{"formula": "rubidium silicofluoride", "sg": "Fm-3m, No. 225", "xc": "r2SCAN meta-GGA", "effective mass of electrons [mₑ]": 0.53}